Formula; Theory; Remark; Cahill minimum lattice thermal conductivity at 300 K [W m-1 K-1]; High-T Cahill-Watson-Pohl minimum thermal conductivity [W m-1 K-1]; Longitudinal speed of sound [km s⁻¹]; Shear-wave velocity V_S [km s⁻¹]
a-Si13.2Zr12.5La9.1O65.2; r²SCAN+rVV10; a learned potential made the glass; 0.94; 1.1; 5.31; 2.78